Computed values

CaLaCu4 (space group Immm) / r²SCAN / ħΩ_p: 4.4 eV / rms Fermi velocity √⟨v_F²⟩: 0.49 ×10⁶ m/s / density of states at the Fermi level for both spins: 0.62 per eV per atom / Eliashberg coupling constant λ: 0.46 / electron-phonon coupling parameter for transport: 0.45 / λtr-weighted median phonon energy: 10 meV
SrMg2Pd (space group Cmcm) / r²SCAN / plasma energy ħω_p along a: 4.5 eV / plasma frequency along the b axis: 3.5 eV / plasma frequency ωp along c: 5.4 eV
Hf2Au (space group I4/mmm) / r²SCAN / ħΩ_p: 3.8 eV / rms Fermi velocity √⟨v_F²⟩: 0.65 ×10⁶ m/s / logarithmic moment ωln of the Eliashberg function: 7.5 meV / ħω̄_2: 9.7 meV / λ⟨(ħω)²⟩: 25 meV² / phonon energy at which the cumulative electron-phonon coupling λ(ω) reaches half its total: 7.2 meV
DyPtGa (space group Pnma) / r²SCAN / plasma energy ħω_p along a: 4.6 eV / plasma frequency along the b axis: 4.4 eV / plasma frequency ωp along c: 3.5 eV